Computed values

## (C₄H₄N₂)(C₆H₂O₂F₄) [P1̄]
r2SCAN+rVV10 shifted to the HSE06 gap results
refractive index at 589 nm (at 6° from a): 1.52
refractive index at 589 nm (at 23° from b): 1.81
refractive index at 589 nm (at 22° from c): 1.89

## Ba2 O11 Te2 V2 [P2₁/m]
r2SCAN results
distance to the next valence band: 0.06 eV

## Ba1 La1 N5 Ti2 [P4/mmm], +0.5% uniaxial strain along [001]
PET-OMat-S (machine-learned potential) results
energy relative to the unstrained cell: 0.199 meV/atom
uniaxial stress, positive in tension: 0.842 GPa

## Cu1 O1 Sb1 Se2 Sr1 [P2₁/m], substitutional La on the Sr site (La_Sr)
r2SCAN with HSE06 band edges results
transition level above valence band (+1/-1): 1.51 eV
transition level below conduction band (+1/-1): 0.35 eV

## Cs1 S4 Si1 Sm1 [P2₁2₁2₁]
r2SCAN+rVV10 and r2SCAN results
strongest Raman line: 404 cm-1
strongest Raman line percent of area: 33
strongest Raman line efficiency: 300 ×10⁻⁹ per cm per sr
total Raman efficiency: 900 ×10⁻⁹ per cm per sr
mean electronic permittivity: 4.34

## amorphous Si22In17Te61
r2SCAN+rVV10 results
remark: a learned potential made the glass
electronic dielectric constant: 9.76
static dielectric constant: 15.4

## Cd1 Hf2 O5 [Cc]
HSE06 results
computed least direct gap: 4.95 eV
computed band gap with spin-orbit coupling: 4.94 eV

## Al3 Hf2 [Fdd2]
r2SCAN results
elastic constant (C11): 259 GPa
elastic constant (C12): 56.3 GPa
elastic constant (C13): 56.2 GPa
elastic constant (C22): 225 GPa
elastic constant (C23): 80.4 GPa
elastic constant (C33): 231 GPa

## Mg2 Mn2 S3 Se1 [R3m]
r2SCAN results
remark: not the ground state; without LO-TO splitting
highest zone-center phonon frequency: 381 cm⁻¹

## Sb1 Sc1 Se3 [P2₁/m], vacant Se site (Va_Se), site 2e at 0.4 0.25 0.16
HSE06 results
remark: further charges may be stable
transition level above valence band (+2/0): 0.22 eV
transition level below conduction band (+2/0): 0.91 eV

## Cu2 Se1 Sn1 Te3 Zn1 [Cm]
r2SCAN+rVV10 results
plasma frequency: 0.39 eV
rms Fermi velocity: 2.77 ×10⁵ m/s
resistivity times mean free path: 980 ×10⁻¹⁶ Ω m²
lowest plasma frequency: 0.35 eV
highest plasma frequency: 0.47 eV
resistivity times mean free path along best axis: 685 ×10⁻¹⁶ Ω m²

## As3 La6 P1 S2 [C2/m]
r2SCAN+rVV10 results
mean Bader charge (La): 1.66 e
mean Bader charge (As): -1.73 e
mean Bader charge (P): -1.80 e
mean Bader charge (S): -1.47 e